r2SCAN with spin-orbit coupling predicts that NaZn<sub>2</sub>InTe<sub>4</sub> (I-42m) has a split-off energy of the valence edge in r2SCAN of 0.814 eV, a spin splitting at the valence edge in r2SCAN of 0.000 meV, a linear coefficient of the valence edge's spin splitting in r2SCAN of 0.02 eV Å, a share of Rashba's pattern in the valence edge's spins in r2SCAN of 0.00 % and a spin splitting at the conduction edge in r2SCAN of 0.000 meV.